Computed values

DFT-r2SCAN predicts that FeIr₂W (space group Pmmm) has a DOS at the Fermi level (SOC included) of 0.61 per eV per atom and a cohesive energy E_c including the spin-orbit interaction of 6.47 eV per atom.

Tersoff (force field) predicts that CSi₃ (space group Imm2) (-3% biaxial strain in the (001) plane) has a lowest ω_opt(Γ) (< 0 if imaginary) of 171.0 cm-1.

DFT-r2SCAN predicts that SrMg2N2 (space group P-3m1) has a high-frequency dielectric constant of 5.35, an ionic dielectric constant ε_ion of 10.6, a refractive index n of 2.31, an optical birefringence of 0.081, a reflectance in the transparent region below the gap of 0.157 and an α_e of 10.1 Å³ per formula unit.

TASK predicts that C substituting for N in LaZrN2 (space group R-3m) (1 in 14) has an electronic DOS in a window of about ±0.4 eV centered on the Fermi energy of 0.246 states/eV per atom.

r2SCAN+rVV10 predicts that Sc4TeS2 (space group R-3m) has a mean atomic volume of 20.8 Å3/atom.

DFT-r2SCAN gives ScInO3 (space group R-3) a number of 2p electrons per oxygen atom in filled states of 5.0 and a centroid of the occupied O 2p PDOS (E_VBM = 0) of -1.61 eV.

r2SCAN+rVV10 with HSE06 band edges predicts that a Cl vacancy (V_{Cl}) in Cl₁₀K₄ORu₂ (space group I4/mmm) (site 4e at 0 0 0.24, in equilibrium with the phases into which the crystal would decompose) (remark: further charges may be stable) has an E_form at the VBM (q = +1) of -0.39 eV.

r2SCAN+U+rVV10 gives Cl₆CrNaPb (space group P3̄1c) a m_h (∥ ab) of 6.3 m₀ and a hole effective mass along c of 8.4 m₀.

Measurements on MgSe (zincblende, F-43m) find a band gap of 4.0 eV. DFT-HSE06 gives rock-salt MgSe (space group Fm-3m) a theoretical E_gap of 2.66 eV.

DFT-PBEsol predicts that MnFe4Pd2Ni (space group P4/mmm) (+1.2% uniaxial strain along [100]) has an electronic DOS in a window of about ±0.2 eV centered on the Fermi energy of 0.833 states/eV per atom, a spin polarization near E_F of -11.58 %, a maximum atom-resolved spin moment of 2.924 Bohr magnetons, a strain-induced change in total energy of 1.140 meV atom⁻¹ and a tension-positive uniaxial stress of 2.631 GPa.

DFT-r2SCAN gives Ge₂PdPtZr₂ (space group Pmc2₁) a mean separation ⟨d⟩ between palladium and its 12 closest neighbors of 2.883 angstrom.

r2SCAN+rVV10 with HSE06 band edges predicts that interstitial S in YSbS3 (space group P21/m) (in the growth that favours it most) (remark: further charges may be stable) has an E_form at the VBM (q = 0) of 1.81 eV and an E_form at the VBM (q = -2) of 2.92 eV.

r2SCAN+rVV10 with HSE06 band edges predicts that Pt₃Sn(111) on top of C(110) (diamond type) has a φ_Bn of 4.00 eV.

r2SCAN+U predicts that MnCr2AsO8 (space group Cmmm) has a resistivity × MFP, worst axis of 120 ×10⁻¹⁶ Ω m² and a current spin polarisation P of 100 %.

DFT-r2SCAN predicts that AlGeTi (space group Cmcm) has a number of 3d electrons per titanium atom in filled states of 3.1, a normalized first moment of the occupied Ti 3d projected density of states about E_F of -1.88 eV, a number of 3p electrons per aluminum atom in filled states of 2.2, a normalized first moment of the occupied Al 3p projected density of states about E_F of -3.95 eV, a number of 4s electrons per germanium atom in filled states of 1.4 and a normalized first moment of the occupied Ge 4s projected density of states about E_F of -8.94 eV.

DFT-r2SCAN predicts that BC₂CaLa (space group I4mm) has a magnetic moment of 0.00 μB per atom.